Simulation summary

At the r²SCAN level, monoclinic cobalt diantimonide (P21/c) shows an ε″ (interband, 0.5 eV) of 3.9, an ε″ (interband, 0.75 eV) of 16, an ε″ (interband, 1 eV) of 19, an ε″ (interband, 1.25 eV) of 20, an ε″ (interband, 1.5 eV) of 19 and an ε″ (interband, 2 eV) of 27. According to HSE, a vanadium-for-Si substitution in sinoite (disilicon dinitride oxide) (1 in 16) (remark: doubtful) has a calculated maximum gap around the Fermi energy of 3.003 eV. According to r²SCAN, Ag2ScInO4 (P-3m1) (at 300 K) has a median mean free path Λ of thermal energy carriers of 75 nm, a median velocity of the phonons responsible for heat conduction of 3.2 km/s and a median lifetime of heat-carrying phonons of 24 ps. At the PET-OMAD-S (machine-learned potential) level, AgCuZnSiSe4 (I-4) shows a frequency of the lowest Γ-point optical mode (negative values denote imaginary frequencies) of 48.97 1/cm. According to r²SCAN, Cu2ZnSiTe2Se2 (Fmm2) has an α_e of 0.218, a stabilisation energy of the electron polaron of 5.7 meV, an electron polaron mass of 0.25 mₑ, a Frohlich coupling strength for holes of 0.280, a polaronic binding energy of a hole of 7.3 meV and an average ħω_LO of 26 meV. At the r²SCAN+rVV10 with HSE06 band edges level, the 4H silicon carbide (11-20)/zinc germanium nitride (010) (Pna21) interface shows an E_v(SiC) - E_v(ZnGeN2) of 0.664 eV and an E_c(SiC) - E_c(ZnGeN2) of 0.541 eV. At the GGA-PBEsol level, B3AlNP3 (Amm2) shows a calculated E_gap of 0.23 eV. At the r²SCAN level, Y3Mg2AgAu2In (Amm2) shows a plasma frequency ω_p of 3.71 eV, a Fermi velocity v_F (rms) of 4.36 ×10⁵ m/s, a λ × ρ_0 of 17.5 ×10⁻¹⁶ Ω m², a minimum plasma energy ħω_p of 2.78 eV, an ω_p,max of 5.07 eV and a resistivity–mean free path product along the best axis of 9.51 ×10⁻¹⁶ Ω m².